{"compound": "MnCo2Ge", "space_group": "Fm-3m", "method": "DFT-PBEsol", "total magnetic moment [μB/formula unit]": 5.0}
{"compound": "Np4As3P", "space_group": "Im-3m", "method": "OFR2", "remark": "another spin order may be lower", "total magnetic moment [μB/formula unit]": 15.58}
{"compound": "Sr2HfRuO6", "space_group": "P4/mmm", "method": "DFT-HSE06", "remark": "another spin order may be lower", "total magnetic moment [μB/formula unit]": 1.02}
{"compound": "Y3As2O", "space_group": "P4/nmm", "method": "DFT-r2SCAN", "total magnetic moment [μB/formula unit]": 0.00}
{"compound": "Pa2Ru2Sn", "space_group": "Cmmm", "method": "DFT-r2SCAN", "total magnetic moment [μB/formula unit]": 0.00}
{"compound": "intermetallic NbVAu10", "space_group": "C2/m", "method": "DFT-HSE06", "remark": "not the ground state", "total magnetic moment [μB/formula unit]": 0.81}
{"compound": "InGaSe3 (indium gallium selenide)", "space_group": "P61", "method": "r2SCAN+rVV10", "total magnetic moment [μB/formula unit]": 0.00}
{"compound": "Ca4Ni13", "space_group": "R-3m", "method": "DFT-r2SCAN", "remark": "the magnetic order is undecided", "total magnetic moment [μB/formula unit]": 0.00}
{"compound": "Hf6CO2", "space_group": "P-31m", "method": "DFT-r2SCAN", "total magnetic moment [μB/formula unit]": 0.00}
{"compound": "ZrV2Te6 (zirconium vanadium telluride)", "space_group": "C2/m", "method": "MS0", "total magnetic moment [μB/formula unit]": 3.21}
{"compound": "ZnCoPb2O2Se2", "space_group": "P3m1", "method": "PBEsol+SOC", "remark": "not the ground state", "total magnetic moment [μB/formula unit]": 2.91}
{"compound": "MoF3", "space_group": "R-3c", "method": "DFT-PBE", "total magnetic moment [μB/formula unit]": 0.00}
{"compound": "intermetallic Sc6Co2Ga", "space_group": "Immm", "method": "DFT-r2SCAN", "remark": "the magnetic order is undecided", "total magnetic moment [μB/formula unit]": 0.02}
{"compound": "intermetallic Ti2CoCu", "space_group": "P4/mmm", "method": "DFT (LDA)", "total magnetic moment [μB/formula unit]": 0.00}
{"compound": "Ba4PbC3 (barium lead carbide)", "space_group": "C2/m", "method": "DFT-r2SCAN", "total magnetic moment [μB/formula unit]": 0.00}
{"compound": "intermetallic La2Cu3Zn2", "space_group": "Cmcm", "method": "DFT-r2SCAN", "total magnetic moment [μB/formula unit]": 0.00}
{"compound": "CaRhH3 (calcium rhodium hydride)", "space_group": "Cmcm", "method": "DFT-r2SCAN", "total magnetic moment [μB/formula unit]": 0.00}
{"compound": "Na2Co5O10", "space_group": "P1", "method": "r2SCAN+U", "total magnetic moment [μB/formula unit]": 1.00}
{"compound": "Nb4LaSr2SbO8", "space_group": "P21/m", "method": "DFT-r2SCAN", "total magnetic moment [μB/formula unit]": 0.00}
{"compound": "ScMnPt2", "space_group": "I4/mmm", "method": "DFT-PBEsol", "total magnetic moment [μB/formula unit]": 4.20}
{"compound": "intermetallic Co2RuAl2", "space_group": "C2/m", "method": "DFT (LDA)", "remark": "another spin order may be lower", "total magnetic moment [μB/formula unit]": 2.33}
{"compound": "ZrCo3BeB (zirconium cobalt beryllium boride)", "space_group": "P6/mmm", "method": "DFT-r2SCAN", "total magnetic moment [μB/formula unit]": 0.31}
{"compound": "MnS2 (manganese sulfide)", "space_group": "Fmm2", "method": "PBEsol+SOC", "remark": "another spin order may be lower", "total magnetic moment [μB/formula unit]": 2.17}
{"compound": "SnCs2Br2Cl4", "space_group": "I4/mmm", "method": "DFT-r2SCAN", "total magnetic moment [μB/formula unit]": 0.00}